DFT results

We ran r2SCAN with HSE06 band edges on F on Cl's site in Hg2P3Cl [C2/c] and found that its 300 K emission peak width (FWHM) for capture of a VBM hole by the -2 charge state is 0.41 eV.

We ran r2SCAN with HSE06 band edges on S substituting for P in alpha-cadmium diphosphide (position 4a, x/a = 0.01, y/b = 0.73, z/c = 0.15) and found that its 300 K emission peak width (FWHM) for capture of a VBM hole by the 0 charge state is 0.39 eV.

We ran r2SCAN with HSE06 band edges on Mg on Ge's site in Mg2GeO4 [Imma] and found that its PL FWHM (300 K, electron capture, initial charge -1) is 0.71 eV.

We ran HSE06 hybrid DFT on La on Zr's site in ZrO2 [Pca21] and found that its PL FWHM (300 K, electron capture, initial charge 0) is 0.82 eV.

When the Lu self-interstitial in scheelite lutetium niobate is calculated with r2SCAN with HSE06 band edges, the 300 K emission peak width (FWHM) for capture of a VBM hole by the +2 charge state is 0.64 eV.

We ran r2SCAN+rVV10 with HSE06 band edges on Fe on Mg's site in AgMg2InSe4 [I-42m] and found that its PL FWHM (300 K, electron capture, initial charge +1) is 0.25 eV.

We ran r2SCAN+rVV10 with HSE06 band edges on As substituting for S in CsCuS4 [P212121, no. 19] (position 4a, x/a = 0.15, y/b = 0.36, z/c = 0.85) and found that its 300 K emission peak width (FWHM) for capture of a VBM hole by the -1 charge state is 0.29 eV.

We ran r2SCAN with HSE06 band edges on Cl substituting for O in HT-clinoenstatite magnesium metasilicate (8f lattice site located at 0.12, 0.25, 0.16) (remark: further charges may be stable) and found that its 300 K emission peak width (FWHM) for capture of a VBM hole by the -1 charge state is 0.97 eV.